DFT results

compound	symmetry	method	remark	result
Pt$_{5}$Cu$_{2}$Al$_{7}$	Cmmm	r²SCAN	-	volume of the unit cell (Z = 2) 391.5 Å³
Ta$_{4}$Mo$_{2}$Re$_{2}$O$_{23}$	R32	r2SCAN+rVV10	-	volume of the unit cell (hexagonal axes) 1303 Å³; number of formula units Z 3
BiSb$_{3}$Te$_{6}$	R3m	r2SCAN+rVV10	-	volume of the unit cell (hexagonal axes) 1002 Å³; number of atoms in the cell 30; volume per atom 33.40 Å³
Re$_{2}$FeB$_{2}$	P4/mbm	SevenNet-0 (machine-learned potential)	doubtful: it relaxed to a cell whose proportions differ from the given one's by over 8%	volume of the unit cell 100.1 Å³; number of formula units Z 2; volume per atom 10.01 Å³
lutetium(III) selenide	C2/m	r²SCAN	-	volume of the unit cell 540.7 Å³; number of formula units Z 4
aluminum bromide	C2/m	rev-vdW-DF2	-	volume of the unit cell (Z = 4) 432.4 Å³
ScTi$_{2}$Sb	Cmcm	PET-MAD-S 1.6 (machine-learned potential)	-	volume of the unit cell (Z = 4) 325.8 Å³; volume per atom 20.36 Å³
LaAgMgAl4	P4/mmm	HSE06	-	volume of the unit cell (Z = 1) 149.2 Å³
Mg$_{2}$Hg$_{2}$OF$_{6}$	Fd$\bar{3}$m	r²SCAN	-	volume of the unit cell (88 atoms) 1096 Å³; volume per atom 12.45 Å³
Np$_{2}$Zr$_{3}$Si$_{4}$	P2$_{1}$/c	r²SCAN	-	volume of the unit cell 367.9 Å³; number of atoms in the cell 18
Y$_{3}$Co$_{2}$Cu	P4/mmm	r²SCAN	-	volume of the unit cell 119.8 Å³; number of formula units Z 1; volume per atom 19.97 Å³
Ca2SbCl	R-3m	r2SCAN+rVV10	-	volume of the unit cell (hexagonal axes, Z = 3) 353.2 Å³
Ba$_{2}$NiUO$_{6}$	Fm$\bar{3}$m	r2SCAN+U	-	volume of the unit cell (Z = 4) 582.8 Å³; volume per atom 14.57 Å³
LiVCoAl	F$\bar{4}$3m	B1WC	-	volume of the unit cell (Z = 4) 182.0 Å³
magnesium titanate	Cmcm	HSE06	-	volume of the unit cell 192.0 Å³; number of formula units Z 4
Cu2Sb	P63/mmc	LDA	-	volume of the unit cell (6 atoms) 95.33 Å³
Cs$_{2}$CdCl$_{2}$Br$_{2}$	I4/mmm	PBEsol	-	volume of the unit cell (Z = 2) 485.0 Å³
NaCl-type strontium oxide	-	PBEsol+D3	-	volume of the unit cell 132.7 Å³; number of atoms in the cell 8
Zr2Sn	I4/mcm	TM	-	volume of the unit cell 269.9 Å³; number of atoms in the cell 12
SrFeB	P4/nmm	r2SCAN+rVV10	-	volume of the unit cell 119.8 Å³; number of formula units Z 2; volume per atom 19.97 Å³
Lu$_{2}$ZnHfO$_{6}$	P2$_{1}$	r2SCANh	-	volume of the unit cell 245.4 Å³; number of atoms in the cell 20
FeNiSb	P$\bar{6}$2m	r²SCAN	not the ground state	volume of the unit cell 139.0 Å³; number of atoms in the cell 9
La$_{2}$CdZnSb$_{2}$O$_{2}$	P$\bar{4}$m2	HSE06	-	volume of the unit cell 178.6 Å³; number of formula units Z 1
In$_{2}$GeP$_{2}$	R3m	r²SCAN	-	volume of the unit cell (hexagonal axes, Z = 6) 753.9 Å³